DFT results

[v2-sregTM] ordered Cd0.75Hg0.25S (space group Amm2), -1.5% biaxial strain in the (010) plane: strong-absorption onset (α = 10 μm⁻¹) = 2.505 eV, spectral reflectance at 589 nm = 20.73 %, refractive index n (λ = 589 nm) = 2.633, optical constant k at λ = 589 nm = 0.296, refractive index n (λ = 193 nm) = 2.244, optical constant k at λ = 193 nm = 1.481